Simulation summary

zirconium disulfide in P6$_3$/mmc by PBE+D3(BJ) => volume of the unit cell 129.6 Å³, number of formula units Z 2
AlAsInP in Pm by SevenNet-0 (machine-learned potential) => volume of the unit cell (8 atoms) 197.5 Å³
tetragonal Ge$_3$Nb$_5$ by PET-MAD-S 1.6 (machine-learned potential) => volume of the unit cell 539.1 Å³, number of formula units Z 4
Re$_3$S$_4$Te$_4$W in R3m by LDA => volume of the unit cell (hexagonal axes) 744.1 Å³, number of formula units Z 3
AlGa$_3$P$_4$ in Cm by RPBE => volume of the unit cell 346.8 Å³, number of formula units Z 2
InS$_6$Sb$_3$ in R3m by PBE+D3(BJ) => volume of the unit cell (hexagonal axes, 30 atoms) 697.1 Å³
Al$_2$Cu in P4/mmm by PBE => volume of the unit cell 49.19 Å³, number of atoms in the cell 3
CrIr$_4$V$_3$ in P4/mmm by r2SCAN => volume of the unit cell (Z = 1) 109.4 Å³
Ge$_3$S$_2$Se in Immm by r2SCAN => volume of the unit cell (Z = 2) 245.8 Å³
Ge$_2$N$_2$S in Cmc2$_1$ by LDA => volume of the unit cell (20 atoms) 308.9 Å³, volume per atom 15.44 Å³
indium(III) oxide in R3m by LAK => volume of the unit cell (hexagonal axes) 208.0 Å³, number of atoms in the cell 15
As$_7$BiSe$_{12}$ in Pm by PET-OMAD-S (machine-learned potential) => volume of the unit cell (Z = 1) 483.8 Å³, volume per atom 24.19 Å³
HfN$_2$Ti in P$\bar{6}$m2 by rSCAN => volume of the unit cell 42.07 Å³, number of formula units Z 1
Cl$_2$GeP$_2$Si in Pmm2 by PBE+D3(BJ) => volume of the unit cell 141.9 Å³, number of formula units Z 1
Br$_4$ClRb$_5$ in I4/mmm by r²SCAN+rVV10 => volume of the unit cell 783.2 Å³, number of formula units Z 2, volume per atom 39.16 Å³
LuGaAlN3 in Imm2 by r²SCAN+rVV10 => volume of the unit cell (12 atoms) 124.5 Å³
Cd$_3$S$_4$Zn in P$\bar{4}$3m by PBE => volume of the unit cell 195.5 Å³, number of atoms in the cell 8
rock-salt LiCl in Fm-3m by r2SCAN => volume of the unit cell 133.6 Å³, number of formula units Z 4
Se$_4$SiZn$_2$ in I$\bar{4}$2d by HSE06 => volume of the unit cell 659.2 Å³, number of formula units Z 4, volume per atom 23.54 Å³
GaSiZr$_4$ in I422 by r2SCAN => volume of the unit cell 238.6 Å³, number of formula units Z 2, volume per atom 19.88 Å³
K2S in Fm-3m by PBEsol => volume of the unit cell (Z = 4) 394.3 Å³
BaCdOSe in Pm by r2SCAN => volume of the unit cell 385.7 Å³, number of atoms in the cell 16
potassium trisulfide in Cmc2$_1$ by SevenNet-l3i5 (machine-learned potential) => volume of the unit cell 570.5 Å³, number of formula units Z 4
AgCaO$_2$ in P4/mmm by MACE-MPA-0 (machine-learned potential) => volume of the unit cell (4 atoms) 55.43 Å³